DFT results

W<sub>3</sub>Cr<sub>2</sub>Sc [Cm] by r²SCAN+rVV10 -> unit cell volume (Z = 2) 178.7 Å³
Y2Cu3AlGa [Cm] by r²SCAN -> volume of the conventional unit cell (14 atoms) 252.0 Å³